Simulation summary

Crystal; Symmetry; Case; Method; Formation energy at the VBM for charge state +2 [eV]; Formation energy at the VBM for charge state +1 [eV]; Formation energy at the VBM for charge state 0 [eV]
monoclinic Ba5SnTe6; C2/m; lanthanum at the barium position, Wyck. 2a, frac. coords. 0 0 0, most defect-favoring growth limit; r2SCAN+rVV10 with HSE06 band edges; -1.34; -1.34; 0.95